DFT results

When Rb3KRe2O9 in P63/mmc is calculated with r2SCAN (remark: has imaginary modes; without LO-TO splitting), the highest zone-center phonon frequency is 929 cm-1.
We ran r²SCAN with HSE06 band edges on the point defect Al_Si in BaCa2MgSi2O8 in P-3, no. 147 and found that its zero phonon line (electron capture at charge 0) is 5.56 eV, its relaxation energy (electron capture at charge 0) is 1.58 eV, its mean phonon energy (electron capture at charge 0) is 58 meV, its lower bound on the Huang Rhys factor (electron capture at charge 0) is 27.0, its classical barrier to nonradiative capture (electron capture at charge 0) is 2.52 eV and its emission peak if radiative (electron capture at charge 0) is 3.99 eV.
We ran r2SCAN on BaGeOF4 in Pbcm and found that its highest mode slope is 7.1 cm-1/GPa, its highest mode Gruneisen parameter is 0.56, its least Gruneisen parameter of modes from 50 cm-1 is 0.1 and its bulk modulus is 67 GPa.
When the neutral point defect V_Pd in Pt4Pd4Bi in I4/mmm, no. 139 (supercell size: 27 atoms) is calculated with r²SCAN+SOC, the density of states within about 0.4 eV of the Fermi level is 0.896 states/eV per atom.
We ran r²SCAN+rVV10 with HSE06 band edges on 4H-CdBr2 (0001) [4H polytype] on cubic gallium arsenide (111)A, coincidence cell 2 and found that its valence offset (film less substrate) is -3.59 eV and its conduction offset (film less substrate) is -1.01 eV.
We ran r2SCAN on O 1s core-level photoemission in Ru7IrO16 in Immm, no. 71 (reference: IrO2, in space group 136) and found that its binding energy from the Fermi level is 529.34 eV, its binding energy shift is -0.66 eV, its initial state part of the shift is -0.60 eV and its screening part of the shift is -0.05 eV.
We ran r2SCAN on Sr3Si8P14 in P2_1/c, no. 14 and found that its nearest neighbours (P–P) is 2.17 Å, its nearest neighbours (Si–P) is 2.23 Å and its nearest neighbours (Sr–P) is 3.02 Å.
When Sb4N6O in Pnnm, no. 58 is calculated with MACE-MPA-0 (machine-learned potential), the formation energy is 0.6 eV/atom.
We ran SCAN on HfAu3S4 in P-43m, no. 215 (remark: doubtful: it includes the strain energy of another functional's geometry) and found that its formation energy is -0.5 eV/atom.
When GaAl2CrS6 in C2/c is calculated with r2SCAN, the electrons per atom (filled shells, S 3p) is 4.7 and the band centre from the valence band top (filled shells, S 3p) is -2.86 eV.
When MgCdZn2Se4 in I-42m, no. 121 is calculated with r²SCAN+rVV10, the highest phonon frequency is 329 cm-1, the highest longitudinal phonon frequency at gamma is 329 cm-1, the mean phonon frequency is 157 cm-1, the Debye temperature of the mean phonon frequency is 301 K, the widest phonon gap is 56 cm-1 and the zero point energy is 29.2 meV/atom.
When RbCuGa2Cl8 in P-3 is calculated with r²SCAN+rVV10, the formation energy is -1.5 eV/atom.
When the point defect Ga_In (site 6 of 7) in In7P2As2Sb3 in R3m, no. 160 (dopant: Ga, 3.57%) is calculated with r2SCAN, the lattice constant a is 4.405 Å, the lattice constant c is 75.64 Å, the mean distance from the doped site to its 4 nearest neighbours is 2.574 Å and the change in volume per atom is -0.727 %.
We ran r²SCAN+rVV10 on KMg5InO7 in P2/m, no. 10 and found that its density is 4.33 g/cm³, its energy above competing phases is 69 meV/atom and its cohesive energy is 4.96 eV/atom.
We ran r²SCAN + SOC on MgHg4S5 in I-4m2, no. 119 (remark: The undoped crystal's own electrons and holes change the coefficient by 10 μV/K or more up to 10¹⁹ per cm³ at 600 K and up to 10¹⁹ at 900 K, and the second set's often at heavier doping and lower temperature too. Those values, of which some even have their sign reversed, hang on the gap, and on giving electrons and holes the same relaxation time. r2SCAN usually makes a gap too narrow) and found that its undoped Seebeck coefficient (300 K) is -508 μV/K, its undoped Seebeck coefficient (600 K) is -254 μV/K and its undoped Seebeck coefficient (900 K) is -174 μV/K.
We ran r2SCAN on CaCuGa6 in P4/mmm, no. 123 and found that its formation energy is -0.3 eV/atom.